Computed values

Formula, Symmetry, Theory, Remark, Total magnetic moment [μB/formula unit]
potassium monoferrite (KFeO2), "R3, #146", r2SCAN+U, -, 0.00
KBa4O5, Immm, r2SCAN+rVV10, the magnetic order is undecided, 1.0
Ba5Pt2O9(O2), C2/c, r²SCAN, -, 0.00
ScKBr4, "Cmc21, #36", r²SCAN, -, 0.00
RuLa2NaO6, "C2/m, #12", HSE06, not the ground state, 3.0
scheelite-type NaTcO4, I41/a, rev-vdW-DF2, -, 0.00
FeK2O3, "C2/c, #15", r2SCAN+U, -, 0.00
CrTi2B6, "P6/mmm, #191", r²SCAN, -, 2.02
Ni8Ru, "I4/mmm, #139", r²SCAN, -, 7.45
Ir15Ga16, Fm-3m, r²SCAN, -, 0.00
CuGaTeSe, I212121, r2SCAN+rVV10, -, 0.00
Ni2Cu2Co, "I4mm, #107", PBEsol, another spin order may be lower, 2.28
Pt2B, P63/mmc, revTPSS, -, 0.00
WVSTe3, P3m1, LDA, doubtful: the smearing may have much effect on the result, 0.40
InAuTi, "P63/mmc, #194", r²SCAN, -, 0.00
AcMn2Al2, I4/mmm, r²SCAN, -, 0.00
V2CrNa2Se6, "C2/m, #12", r²SCAN, -, 6.01
Fe15V4Ti4Si9, "F-43m, #216", r²SCAN, -, 0.87
MnBi12O20, "I222, #23", r²SCAN, the magnetic order is undecided, 3.00
MgCdCo2O4, R3m, r2SCAN+rVV10, not the ground state, 6.01
B2 AlPd, -, r²SCAN, -, 0.00
Rh4MnMgO8, "F-43m, #216", PBE, another spin order may be lower, 5.00
Co3Si8, Pm-3m, r²SCAN, -, 0.00
RbSb3Se5, "Pnma, #62", r2SCAN+rVV10, -, 0.00